Simulation summary

formula	symmetry	method	result
N3PZr	C2/c	r2SCAN meta-GGA	elastic stiffness constant C44 148 GPa; elastic stiffness constant C55 97.1 GPa; elastic stiffness constant C66 112 GPa; elastic stiffness constant C15 29.6 GPa; elastic stiffness constant C25 -10.3 GPa; elastic stiffness constant C35 73.6 GPa
ScPd	Pnma	r2SCAN meta-GGA	elastic stiffness constant C44 34.1 GPa; elastic stiffness constant C55 34.9 GPa; elastic stiffness constant C66 46.2 GPa
Y2PtGe	P21/m	r2SCAN meta-GGA	elastic stiffness constant C11 160 GPa; elastic stiffness constant C12 69.5 GPa; elastic stiffness constant C13 53.3 GPa; elastic stiffness constant C22 150 GPa; elastic stiffness constant C23 85.5 GPa; elastic stiffness constant C33 137 GPa
CsWCl6	C2/c	r²SCAN+U+rVV10	elastic stiffness constant C11 30.0 GPa; elastic stiffness constant C12 8.6 GPa; elastic stiffness constant C13 8.9 GPa; elastic stiffness constant C22 23.2 GPa; elastic stiffness constant C23 9.3 GPa; elastic stiffness constant C33 26.5 GPa
AlNb6Sn	Amm2	r2SCAN meta-GGA	elastic stiffness constant C44 74.0 GPa; elastic stiffness constant C55 44.1 GPa; elastic stiffness constant C66 83.0 GPa
Ga7In2	P-31m	r2SCAN meta-GGA	elastic stiffness constant C11 59.8 GPa; elastic stiffness constant C12 42.3 GPa; elastic stiffness constant C13 44.4 GPa; elastic stiffness constant C33 104 GPa; elastic stiffness constant C44 31.1 GPa; elastic stiffness constant C15 12.8 GPa
C3NTa6	R3	r2SCAN meta-GGA	elastic stiffness constant C11 502 GPa; elastic stiffness constant C12 175 GPa; elastic stiffness constant C13 221 GPa; elastic stiffness constant C33 478 GPa; elastic stiffness constant C44 132 GPa; elastic stiffness constant C14 -18.8 GPa
Al7La3Pt4	C2/m	r2SCAN meta-GGA	elastic stiffness constant C44 54.9 GPa; elastic stiffness constant C55 31.7 GPa; elastic stiffness constant C66 36.5 GPa; elastic stiffness constant C15 -5.1 GPa; elastic stiffness constant C25 -6.1 GPa; elastic stiffness constant C35 4.2 GPa
NaS7SiY3	P6_3	r2SCAN meta-GGA	elastic stiffness constant C11 120 GPa; elastic stiffness constant C12 38.3 GPa; elastic stiffness constant C13 55.6 GPa; elastic stiffness constant C33 77.6 GPa; elastic stiffness constant C44 45.6 GPa
As4Si2Sr3	C2/c	r²SCAN+rVV10	elastic stiffness constant C46 -2.5 GPa
HLa2LiO3	Immm	r2SCAN meta-GGA	elastic stiffness constant C11 262 GPa; elastic stiffness constant C12 49.0 GPa; elastic stiffness constant C13 90.0 GPa; elastic stiffness constant C22 237 GPa; elastic stiffness constant C23 84.5 GPa; elastic stiffness constant C33 256 GPa
In4LaZn	P2_1/m	r2SCAN meta-GGA	elastic stiffness constant C44 4.0 GPa; elastic stiffness constant C55 17.6 GPa; elastic stiffness constant C66 27.8 GPa; elastic stiffness constant C15 -0.6 GPa; elastic stiffness constant C25 -0.1 GPa; elastic stiffness constant C35 -0.4 GPa
F6SnTi	C2/c	r2SCAN meta-GGA	elastic stiffness constant C46 14.3 GPa
MgPdZn3	P21/m	r2SCAN meta-GGA	elastic stiffness constant C11 145 GPa; elastic stiffness constant C12 49.4 GPa; elastic stiffness constant C13 73.1 GPa; elastic stiffness constant C22 151 GPa; elastic stiffness constant C23 51.9 GPa; elastic stiffness constant C33 124 GPa
La2NiO6Ru	P2_1/c	r²SCAN+U	elastic stiffness constant C46 1.5 GPa
Co6ScSi6	P6/mmm	r2SCAN meta-GGA	elastic stiffness constant C11 391 GPa; elastic stiffness constant C12 110 GPa; elastic stiffness constant C13 91.3 GPa; elastic stiffness constant C33 560 GPa; elastic stiffness constant C44 123 GPa
AgCaCu2In3Y2	Amm2	r2SCAN meta-GGA	elastic stiffness constant C11 85.4 GPa; elastic stiffness constant C12 61.3 GPa; elastic stiffness constant C13 58.6 GPa; elastic stiffness constant C22 120 GPa; elastic stiffness constant C23 39.2 GPa; elastic stiffness constant C33 119 GPa
Ga3LaO7Sr	Cmm2	r2SCAN meta-GGA	elastic stiffness constant C44 35.5 GPa; elastic stiffness constant C55 40.1 GPa; elastic stiffness constant C66 45.3 GPa
Mn(H2PO4)2·4H2O	P-1	r²SCAN+U+rVV10	elastic stiffness constant C45 -3.5 GPa; elastic stiffness constant C46 2.9 GPa; elastic stiffness constant C56 -4.6 GPa
LaO2Rb	R-3m	r2SCAN meta-GGA	elastic stiffness constant C11 156 GPa; elastic stiffness constant C12 56.4 GPa; elastic stiffness constant C13 33.4 GPa; elastic stiffness constant C33 103 GPa; elastic stiffness constant C44 24.3 GPa; elastic stiffness constant C14 1.8 GPa
Ge4IrPt3	Pm	r2SCAN meta-GGA	elastic stiffness constant C11 273 GPa; elastic stiffness constant C12 152 GPa; elastic stiffness constant C13 123 GPa; elastic stiffness constant C22 236 GPa; elastic stiffness constant C23 126 GPa; elastic stiffness constant C33 249 GPa
ordered In0.125Ga0.875N	Cm	r2SCAN meta-GGA	elastic stiffness constant C44 102 GPa; elastic stiffness constant C55 88.8 GPa; elastic stiffness constant C66 88.5 GPa; elastic stiffness constant C15 0.4 GPa; elastic stiffness constant C25 0.8 GPa; elastic stiffness constant C35 0.9 GPa
VNi9Ge2	P4/mmm	r2SCAN meta-GGA	elastic stiffness constant C11 323 GPa; elastic stiffness constant C12 169 GPa; elastic stiffness constant C13 175 GPa; elastic stiffness constant C33 310 GPa; elastic stiffness constant C44 123 GPa; elastic stiffness constant C66 127 GPa
Al4BaO7	Pmn2_1	r2SCAN meta-GGA	elastic stiffness constant C11 107 GPa; elastic stiffness constant C12 22.0 GPa; elastic stiffness constant C13 12.5 GPa; elastic stiffness constant C22 106 GPa; elastic stiffness constant C23 14.6 GPa; elastic stiffness constant C33 108 GPa
C2H7Cl2MnNO2	C2/c	r²SCAN+U+rVV10	elastic stiffness constant C46 -3.0 GPa
Bi2Ti4W	I4/mcm	r2SCAN meta-GGA	elastic stiffness constant C11 144 GPa; elastic stiffness constant C12 48.2 GPa; elastic stiffness constant C13 39.8 GPa; elastic stiffness constant C33 149 GPa; elastic stiffness constant C44 38.5 GPa; elastic stiffness constant C66 57.4 GPa
CaClFeO2	C2/m	r²SCAN+U	elastic stiffness constant C46 -6.0 GPa
NaSrFeF6	P212121	r²SCAN+U	elastic stiffness constant C11 69.2 GPa; elastic stiffness constant C12 29.4 GPa; elastic stiffness constant C13 38.9 GPa; elastic stiffness constant C22 51.4 GPa; elastic stiffness constant C23 28.7 GPa; elastic stiffness constant C33 76.3 GPa
La2ScPt4Zn3	P-4m2	r2SCAN meta-GGA	elastic stiffness constant C11 140 GPa; elastic stiffness constant C12 90.1 GPa; elastic stiffness constant C13 98.6 GPa; elastic stiffness constant C33 170 GPa; elastic stiffness constant C44 23.7 GPa; elastic stiffness constant C66 39.5 GPa
CrGeO6Sb	P4_2nm	r²SCAN+U and HSE06	elastic stiffness constant C11 306 GPa; elastic stiffness constant C12 196 GPa; elastic stiffness constant C13 153 GPa; elastic stiffness constant C33 515 GPa; elastic stiffness constant C44 133 GPa; elastic stiffness constant C66 237 GPa
C13H14O4	P-1	r²SCAN+rVV10	elastic stiffness constant C11 15.6 GPa; elastic stiffness constant C12 11.4 GPa; elastic stiffness constant C13 12.0 GPa; elastic stiffness constant C22 28.7 GPa; elastic stiffness constant C23 13.6 GPa; elastic stiffness constant C33 21.7 GPa
C7H4N2F2	P-1	r²SCAN+rVV10	elastic stiffness constant C24 1.3 GPa; elastic stiffness constant C25 0.7 GPa; elastic stiffness constant C26 -7.3 GPa; elastic stiffness constant C34 1.7 GPa; elastic stiffness constant C35 5.3 GPa; elastic stiffness constant C36 -2.6 GPa